tetragonal InPS$_{4}$ in I$\bar{4}$ was studied in DFT (PBEsol), where its cell volume V equals 286.5 Å³ and its number of formula units Z equals 2.
monoclinic gallium(III) telluride in Cc was studied in vdW-DF3-opt2, where its unit cell volume (20 atoms) equals 630.0 Å³.
Within r2SCANh, cubic TlCuMg$_{24}$Cd$_{6}$S$_{32}$ in P$\bar{4}$3m is found to have a conventional cell volume of 1476 Å³ and a number of atoms in the cell of 64.
Within r2SCAN meta-GGA, trigonal Cu$_{2}$Al in P$\bar{3}$m1 is found to have a cell volume V (Z = 2) of 73.98 Å³.
Within DFT (PBEsol), orthorhombic Ir$_{2}$NiRuAl$_{4}$ in Cmmm is found to have a conventional cell volume of 206.9 Å³ and a number of formula units Z of 2.
Within r2SCAN+rVV10, hexagonal KNiH$_{3}$ in P6$_{3}$/mmc is found to have a volume of the conventional unit cell of 122.8 Å³ and a number of atoms in the cell of 10.
Mg3CdS4 in P-43m was studied in r2SCAN meta-GGA, where its cell volume V equals 186.6 Å³ and its number of formula units Z equals 1.
Within DFT (PBE), rhombohedral CsTi$_{2}$Se$_{3}$S in R$\bar{3}$m is found to have a unit cell volume (hexagonal axes) of 1196 Å³ and a number of atoms in the cell of 42.